Simulation summary

Formula, Symmetry, Method, Shear modulus [GPa], Young's modulus [GPa], Negative ratio of transverse to axial strain, Crystal density [g/cm3], Modulus of hydrostatic compression [GPa], Elastic anisotropy index Aᵁ, experimental value
intermetallic PtZnSn, F4̄3m, r2SCAN, 25.5, 71.6, 0.40, 10.8, 122, 0.30, -
Ba(OH)₂·H₂O, Pmc2₁, r2SCAN+rVV10, 18.2, 47.9, 0.32, 3.79, 39.5, 1.1, Ba(OH)2(H2O) (phase not stated): density = 3.743 g/cm³ (298 K)
intermetallic TaPt₃Zn₂, P4/mmm, r2SCAN, 85.4, 226, 0.32, 16.7, 211, 0.58, -
Am2 O5 S2 Ti2, I4/mmm, r2SCAN, 63.6, 165, 0.30, 7.14, 132, 0.68, -